First-principles data

Task: estimate the r²SCAN+U result for CuB2O4 in R-3.
Answer: shear modulus 115 GPa and Young's modulus 293 GPa

Task: estimate the r²SCAN shifted to the HSE06 gap result for CaMg7Si8O24 in P1.
Answer: refractive index at long wavelengths 1.63, electronic permittivity 2.65, refractive index at 589 nm 1.64, birefringence at long wavelengths 0.016, birefringence at 589 nm 0.016 and Abbe number 79

Task: estimate the r²SCAN result for a neutral O vacancy defect (VO) in orthorhombic perovskite strontium hafnium oxide in Pnma (site 4c at 0.48 0.25 0.57, O-rich).
Answer: formation energy 7.16 eV

Q: What does PBEsol-1/2 give for K3B6O10Br in R3m (on the r2SCAN structure)?
A: The calculated least direct gap is 7.72 eV.

Task: estimate the HSE result for Sr2IrPt3Tl4 in P-4m2.
Answer: calculated band gap 0.00 eV

Task: estimate the r²SCAN result for Cu2HfTe2Se in C2/m.
Answer: electron effective mass 0.61 electron masses

Q: What does GGA-PBEsol give for LaSiN2H in Pca21?
A: The magnetic moment is 0.00 μB per atom.

Task: estimate the r²SCAN+rVV10 result for ordered Mg0.25Hg0.75S in P-43m.
Answer: elastic constant (C11) 71.7 GPa, elastic constant (C12) 56.2 GPa and elastic constant (C44) 21.6 GPa

Q: What does r²SCAN+U give for MnFeTi2O6 in P1 (at 600 K)?
A: The frequency below which heat is carried in 100 nm grains (50%) is 93 cm-1 and the frequency below which heat is carried in 100 nm grains (90%) is 276 cm-1.

Q: What does r²SCAN give for Pt2Te3 in R-3m?
A: The resistivity at 300 K (a) is 20 μΩ cm and the resistivity at 300 K (c) is 76 μΩ cm.

Q: What does HSE give for Rb4H4TeS3 in Cm?
A: The lowest optical phonon at the zone centre (negative if imaginary) is 32.67 cm⁻¹.

Q: What does r²SCAN + spin-orbit coupling give for conduction-band electrons in Ba3Ag2S4 in C2/m?
A: The highest power factor over relaxation time (300 K) is 7.4 ×10¹⁰ W/(m K² s), the highest power factor over relaxation time (600 K) is 18 ×10¹⁰ W/(m K² s) and the highest power factor over relaxation time (900 K) is 28 ×10¹⁰ W/(m K² s).

Q: What does r²SCAN give for W50Si20N30 glass (at.%) (remark: a learned potential made the glass; this method failed its lab check)?
A: The total thermal conductivity at 300 K is 2.98 W/(m K), the electronic thermal conductivity at 300 K is 2.54 W/(m K) and the vibrational thermal conductivity at 300 K is 0.44 W/(m K).

Q: What does r²SCAN give for Sr3CoN3 in P63/m (at 600 K)?
A: The lattice thermal conductivity within one 100 nm grain (a) is 1.6 W/(m K), the lattice thermal conductivity within one 100 nm grain (b) is 1.6 W/(m K) and the lattice thermal conductivity within one 100 nm grain (c) is 2.6 W/(m K).

Q: What does PBE0 give for La on Ca's site next to a vacancy of F in CaF2 in Fm-3m?
A: The transition level above valence band (+1/0) is 8.11 eV, the transition level above valence band (0/-1) is 9.32 eV and the transition level above valence band (-1/-2) is 9.80 eV.

Q: What does r²SCAN give for Mg4Pd2Pt in R-3m?
A: The width of hyperbolic range is 0.00 eV and the mean interband ε2 from 800 to 2500 nm is 38.